{"formula": "RhAu8", "sg": "I4/mmm", "xc": "r²SCAN", "mean Rh Bader volume [Å3]": 15.4, "mean Au Bader volume [Å3]": 17.3}
{"formula": "HgGeTe", "sg": "P3m1", "xc": "r²SCAN+rVV10", "cell volume per atom [Å3/atom]": 27.0}